r²SCAN run on CuP4O11 [#2] (remark: without LO-TO splitting) finished: top zone-centre optical mode = 1371 cm^-1
MS1 run on In2SnSb (indium tin antimonide) [#160] (remark: doubtful: it includes the strain energy of another functional's geometry) finished: formation energy from the elements = 0.05 eV per atom
r²SCAN run on Zr2PdSb3 (zirconium palladium antimonide) [#115] finished: C11 = 150 GPa, C12 = 95.6 GPa, C13 = 74.1 GPa, C33 = 166 GPa, C44 = 24.8 GPa, C66 = 91.5 GPa
r2SCAN+U+rVV10 run on CrSiF6·4H2O [#14] finished: zz component of the Cr electric-field-gradient tensor in its principal axis system = -3.69 ×10²¹ V/m², asymmetry parameter of the electric field gradient at Cr = 0.22, magnitude of the Cr quadrupole coupling constant = 13.4 MHz, highest NQR transition frequency for Cr = 6.74 MHz, zz component of the Si electric-field-gradient tensor in its principal axis system = -1.39 ×10²¹ V/m², asymmetry parameter of the electric field gradient at Si = 0.48
r²SCAN run on SrCd2Ga2 intermetallic [#139] finished: density of states at the Fermi level = 0.32 per eV per atom
r²SCAN run on SrNp2F12 [I4/mcm] finished: absolute value of the spin moment μS at the Np site (SOC included) = 1.65 μB
PET-OMat-S (machine-learned potential) run on Ti3Pt2NiSi3 (titanium platinum nickel silicide) [#156] (remark: without LO-TO splitting) finished: top zone-centre optical mode = 345 cm^-1
r²SCAN run on Ca2RhCuN (calcium rhodium copper nitride) [#123] finished: average QTAIM atomic volume of Ca = 13.6 Å^3, average QTAIM atomic volume of Rh = 24.6 Å^3, average QTAIM atomic volume of Cu = 28.3 Å^3, average QTAIM atomic volume of N = 12.5 Å^3
r²SCAN run on Na2MgGeTe4 [#82] (remark: doubtful: it relaxed to a cell whose proportions differ from the given one's by over 8%) finished: hole effective mass (harmonic mean over directions) = 0.512 m_e, GH = 4.67 GPa, polycrystalline Young's modulus (Hill) = 12.94 GPa, elastic modulus C11 = 40.51 GPa, elastic modulus C12 = 18.42 GPa
PBEsol run on A-site-ordered perovskite BaLaCo2O6 [P4/mmm] finished: current-weighted average electron MFP ⟨ℓ⟩ at 300 K = 5.7 nm, transport spin polarization P (majority minus minority) = 49 %
HSE06 run on Na2Mg3H8 [C2/m] finished: theoretical band gap = 4.80 eV
r²SCAN run on Ba4Ta2WO12 (barium tantalum tungsten oxide) [#160] finished: C11 = 242 GPa, C12 = 79.1 GPa, C13 = 67.6 GPa, C33 = 184 GPa, C44 = 52.1 GPa, C14 = 15.5 GPa
r2SCAN + SOC run on K2Mg2SeS2 [#12] finished: valence-band spin splitting = 0.00 meV, VB spin-splitting coefficient α = 0.00 eV Å, spin-orbit-induced spin splitting in the conduction band = 0.00 meV, spin-splitting parameter α of the conduction band = 0.00 eV Å
DSH run on PbCd4Te5 [Imm2] finished: theoretical direct band gap = 2.347 eV
r2SCAN+rVV10 with HSE06 band edges run on Ir(001) on C(110) (diamond structure) finished: Ec − EF at the interface = 4.04 eV
r2SCAN+rVV10 run on Na2Cu2UTe4 (sodium copper uranium telluride) [#12] finished: dNN(Cu–Te) = 2.64 Å, dNN(U–Te) = 3.04 Å, dNN(Na–Te) = 3.19 Å
r²SCAN run on ScRuRhSi2 (scandium ruthenium rhodium silicide) [#119] finished: interband ε2 averaged over 800–2500 nm = 20
r2SCAN+U run on Cs2CrH4F10(001) [#14], top layer a half layer of F, then H, a half layer of F and Cs finished: offset of occupied surface levels above the VB edge = 0.33 eV, scalar surface stress ½ Tr f (positive if tensile) = 0.2 N/m
r2SCAN + SOC run on La2Ti4O11 (lanthanum titanium oxide) [#15], valence-band holes finished: Seebeck coefficient (1e+18 cm⁻³ doping, 600 K) = 788 μV/K, Seebeck coefficient (1e+19 cm⁻³ doping, 600 K) = 590 μV/K, Seebeck coefficient (1e+20 cm⁻³ doping, 600 K) = 392 μV/K, Seebeck coefficient (1e+21 cm⁻³ doping, 600 K) = 194 μV/K
r2SCAN+rVV10 shifted to the HSE06 gap run on CsNaHgSe (cesium sodium mercury selenide) [#129] finished: refractive index in the long-wavelength limit = 2.47, high-frequency dielectric constant ε∞ = 6.10, refractive index n (λ = 589 nm) = 2.33, optical birefringence (λ → ∞) = 0.061, double refraction for 589 nm light = 0.053, direct absorption edge (α = 1 μm⁻¹) = 1.00 eV
LDA run on Cs2Li4Br5Cl [#121], at 0.5 GPa (remark: without LO-TO splitting) finished: top zone-centre optical mode = 437 cm^-1
r²SCAN run on Er2O2Te [C2/c] finished: formation energy from the elements = -3.31 eV per atom
HSE06 run on Au8Al intermetallic [#139], (101) surface, 10.8 Å film finished: work function = 4.97 eV
r²SCAN run on CuGaAlO4 (copper gallium aluminum oxide) [#91], at 600 K finished: intragrain lattice thermal conductivity along a for a grain size of 100 nm = 5.0 W/mK, κL ∥ b (within one 100 nm grain) = 5.0 W/mK, intragrain lattice thermal conductivity along c for a grain size of 100 nm = 3.8 W/mK
r²SCAN run on La2TiS5 (lanthanum titanium sulfide) [#62], at 600 K finished: phonon thermal conductivity (κph) = 1.2 W/mK, isotopically pure κph = 1.2 W/mK, phonon thermal conductivity κph in grains of size 100 nm = 1.1 W/mK, lattice component of thermal diffusivity = 0.63 mm²/s, constant-volume volumetric heat capacity ρc_v = 1.91 MJ/(m³ K), specific-heat-weighted anharmonic phonon linewidth in percent of frequency = 4.3
r²SCAN run on Y3RhIr2Zn3 intermetallic [#189] finished: theoretical Eg (with SOC) = 0.00 eV
r2SCAN+rVV10 run on C16H10N2OS [P-1] finished: zz component of the O electric-field-gradient tensor in its principal axis system = 20.1 ×10²¹ V/m², asymmetry parameter of the electric field gradient at O = 0.66, magnitude of the O quadrupole coupling constant = 12.4 MHz, highest NQR transition frequency for O = 3.48 MHz, zz component of the S electric-field-gradient tensor in its principal axis system = -19.5 ×10²¹ V/m², asymmetry parameter of the electric field gradient at S = 0.91
r2SCAN+U+rVV10 run on Cs2KCr2Cl7 (cesium potassium chromium chloride) [#139] finished: site-resolved magnetic moment (Cr) = 3.54 μB
r²SCAN run on BaSr3Al8 [R3m] finished: bare conduction-electron plasma energy Ep = 4.80 eV, unscreened plasma energy (minimum over polarisation directions) = 4.67 eV, ħω of the lowest plasmon = 12.04 eV, plasmonic quality factor −ε1/ε2 at 633 nm = 0.51, solar absorptance at zero transmittance = 35 %, luminous transmittance T_lum for a 10 nm thin film = 27 %
r²SCAN run on SrPtGe (strontium platinum germanide) [#109] finished: G = 33.8 GPa, elastic modulus = 89.1 GPa, Poisson's ratio ν = 0.32, crystal density = 8.28 g/cm^3, bulk modulus (K) = 80.8 GPa, universal anisotropic index = 0.24
PBEsol run on Ga4Al2N4SbP [#8], +3% biaxial strain in the (100) plane finished: average DOS within approximately ±0.4 eV of the Fermi level = 0.178 states/eV per atom, energy relative to the unstrained structure = 21.15 meV atom⁻¹, average of the two in-plane principal stresses (tension taken as positive) = 7.591 GPa
r2SCAN+U run on SrMnIrO6 (strontium manganese iridium oxide) [#149], at 600 K finished: 100 × F_cubic/F_harmonic at classical thermal displacements = 21, 4ph percentage of the scattering rate of heat-carrying modes = 10, Wigner coherence term as a percentage of total κL = 7